Within r2SCAN+rVV10, Cs2Hg2Te2S (No. 12) is found to have a hole mass (along b) of 0.28 m_e, a hole mass (at 10° from the normal to the ab plane) of 2.0 m_e and a hole mass (at 10° from a) of 2.5 m_e.